Calculated properties

With DFT-r2SCAN, we obtain for Ga<sub>2</sub>Pd<sub>5</sub>La [Immm, orthorhombic] a Ga 4s orbital occupancy per atom of 1.2, a band center ε_4s − E<sub>F</sub> of occupied Ga states of -6.83 eV, a Ga 4p orbital occupancy per atom of 2.0 and a band center ε_4p − E<sub>F</sub> of occupied Ga states of -3.41 eV.
Calculations on In<sub>2</sub>TlZr<sub>3</sub> [P4/mmm, tetragonal] with DFT-r2SCAN yield a Zr 4d orbital occupancy per atom of 3.1, a band center ε_4d − E<sub>F</sub> of occupied Zr states of -1.55 eV, a Tl 6s orbital occupancy per atom of 1.2, a band center ε_6s − E<sub>F</sub> of occupied Tl states of -7.14 eV, a Tl 6p orbital occupancy per atom of 2.2 and a band center ε_6p − E<sub>F</sub> of occupied Tl states of -2.77 eV.
With r2SCAN+rVV10, we obtain for C<sub>24</sub>H<sub>24</sub>BN [I-42m, tetragonal] a C 2p orbital occupancy per atom of 2.9, an occupied C 2p band centre relative to the VBM of -3.99 eV, a H 1s orbital occupancy per atom of 0.7, an occupied H 1s band centre relative to the VBM of -5.73 eV, a B 2p orbital occupancy per atom of 2.1 and an occupied B 2p band centre relative to the VBM of -2.37 eV.
Calculations on Ca2InSbO6 [C2/m] with DFT-r2SCAN yield a Sb 5p orbital occupancy per atom of 1.1, an occupied Sb 5p band centre relative to the VBM of -4.16 eV, an O 2p orbital occupancy per atom of 5.1 and an occupied O 2p band centre relative to the VBM of -1.76 eV.